crystal, space group, method, remark, result
LaPt3Cu2, P6/mmm, MACE-MPA-0 (machine-learned potential), -, unit cell volume 106.0 Å³; number of atoms in the cell 6
Ba2AuO2I, R-3m, GGA-PBEsol, -, "cell volume (hexagonal axes, Z = 3) 499.9 Å³"
ScSeF, P4/nmm, PET-MAD-S 1.6 (machine-learned potential), -, cell volume V (6 atoms) 91.23 Å³; volume per atom 15.21 Å³
SrGe2, P-3m1, rev-vdW-DF2, -, conventional cell volume 76.08 Å³; number of formula units Z 1; volume per atom 25.36 Å³
CsVAs2, Fd-3m, r²SCAN, -, cell volume (32 atoms) 1155 Å³; volume per atom 36.11 Å³
CdZn3S3Se, Amm2, GGA-PBEsol, -, unit-cell volume 341.3 Å³; number of atoms in the cell 16
PdScTe, Pnma, r²SCAN, -, cell volume (12 atoms) 242.2 Å³
Tl2HgSnS4, C2, MACE-MPA-0 (machine-learned potential), -, volume of the unit cell (16 atoms) 462.3 Å³
La4PO4Cl, C2/m, SevenNet-0 (machine-learned potential), -, volume of the unit cell 411.2 Å³; number of atoms in the cell 20
InAl3Ga2N6, Pm, GGA-PBE, -, volume of the unit cell 142.0 Å³; number of formula units Z 1
B2NAs, P-6m2, GFN1-xTB (tight binding), doubtful: it relaxed to a cell whose proportions differ from the given one's by over 8%, cell volume V (Z = 1) 55.02 Å³
CaAl2Te4, R-3m, optB88-vdW, -, "unit cell volume (hexagonal axes, Z = 3) 701.6 Å³"